Simulation summary

lead polonide (PbPo) (#225) by r2SCAN+rVV10 => unit cell volume 290.6 Å³, number of atoms in the cell 8, volume per atom 36.32 Å³
pyrite-type osmium(IV) sulfide (#205) by MACE-MPA-0 (a learned potential that was trained on PBE), at its own relaxed structure and not DFT's => unit cell volume (Z = 4) 181.1 Å³